Sc₂NH₂ (P-3m1, No. 164) by DFT-r2SCAN → optical dielectric constant (real part, 633 nm) 4.0, imaginary part of the relative permittivity at 633 nm 6.9
Hf4S (P2/c) by DFT-r2SCAN → optical dielectric constant (real part, 633 nm) 5.1, imaginary part of the relative permittivity at 633 nm 24